{"compound": "Ti3GeO8", "space_group": "C222", "method": "HSE06", "unit cell volume (Z = 2) [Å³]": 266.8}